{"compound": "Ti2TaAl5", "space_group": "I4/mmm", "method": "SCAN", "N(E) within ~0.2 eV of E_F [states/eV per atom]": 0.556}
{"compound": "D022 niobium trialuminide", "system": "-1.5% [100] uniaxial strain", "method": "PBEsol", "N(E) within ~0.2 eV of E_F [states/eV per atom]": 0.158, "mean carrier speed at the Fermi energy [10⁵ m/s]": 2.965, "strain energy [meV atom⁻¹]": 2.391, "tension-positive uniaxial stress [GPa]": -3.273}
{"compound": "Ti3Pt", "space_group": "Pm-3n", "system": "at 3 GPa", "method": "HSE06", "N(E) within ~0.2 eV of E_F [states/eV per atom]": 0.877}
{"compound": "Co2RhAl3", "space_group": "Cmmm", "method": "PBEsol", "N(E) within ~0.2 eV of E_F [states/eV per atom]": 0.413}
{"compound": "CuAg4Sn", "space_group": "C2/m", "method": "LDA", "N(E) within ~0.2 eV of E_F [states/eV per atom]": 0.275}
{"compound": "Mg2Sc6O", "space_group": "Fm-3m", "system": "at 3 GPa", "method": "LDA", "N(E) within ~0.2 eV of E_F [states/eV per atom]": 1.036}
{"compound": "Ca2Co3Pt", "space_group": "R-3m", "method": "PBEsol", "N(E) within ~0.2 eV of E_F [states/eV per atom]": 1.115, "spin polarization near E_F [%]": -53.63, "Voigt–Reuss–Hill shear modulus [GPa]": 47.44, "Hill Young's modulus E_H [GPa]": 124.7, "single-crystal elastic constant C11 [GPa]": 179.8, "single-crystal elastic constant C12 [GPa]": 87.80}
{"compound": "In4PbS3", "space_group": "I4/mmm", "method": "r2SCAN", "N(E) within ~0.2 eV of E_F [states/eV per atom]": 0.258}
{"compound": "Sc2Zr3Co2", "space_group": "C2/m", "system": "pressure: 4.5 GPa", "method": "HSE06", "N(E) within ~0.2 eV of E_F [states/eV per atom]": 0.809}
{"compound": "Ti2S2SeTe", "space_group": "P3m1", "method": "rVV10", "N(E) within ~0.2 eV of E_F [states/eV per atom]": 0.445, "Voigt–Reuss–Hill shear modulus [GPa]": 22.76, "Hill Young's modulus E_H [GPa]": 57.13, "single-crystal elastic constant C11 [GPa]": 107.3, "single-crystal elastic constant C12 [GPa]": 29.22, "single-crystal elastic constant C13 [GPa]": 14.80}
{"compound": "LaCu2As2", "space_group": "P-3m1", "method": "HSE06", "N(E) within ~0.2 eV of E_F [states/eV per atom]": 0.449}
{"compound": "Ta2Al", "space_group": "I4/mmm", "method": "OFR2", "N(E) within ~0.2 eV of E_F [states/eV per atom]": 0.944, "mean carrier speed at the Fermi energy [10⁵ m/s]": 3.033}
{"compound": "W4CuAgGa2", "space_group": "Pm", "system": "+1.5% (001) biaxial strain", "method": "HSE06", "N(E) within ~0.2 eV of E_F [states/eV per atom]": 0.317, "strain energy [meV atom⁻¹]": 4.151, "avg. in-plane stress (+ = tension) [GPa]": 3.756}
{"compound": "La4PdAg3", "space_group": "Pmm2", "system": "+1.5% (001) biaxial strain", "method": "vdW-DF2", "N(E) within ~0.2 eV of E_F [states/eV per atom]": 1.062}
{"compound": "MoPd5", "space_group": "P-62m", "system": "(10-10) surface, 4.1 Å thick", "method": "PBEsol", "N(E) within ~0.2 eV of E_F [states/eV per atom]": 1.663}
{"compound": "rock-salt scandium monoselenide", "system": "+2% (001) biaxial strain", "method": "LAK", "N(E) within ~0.2 eV of E_F [states/eV per atom]": 0.669, "mean carrier speed at the Fermi energy [10⁵ m/s]": 6.115, "strain energy [meV atom⁻¹]": 9.906, "avg. in-plane stress (+ = tension) [GPa]": 3.947}